First-principles data

formula  space group  functional  density of states at the Fermi level [per eV per atom]
UMnAsN  P4/nmm, #129  r²SCAN  0.46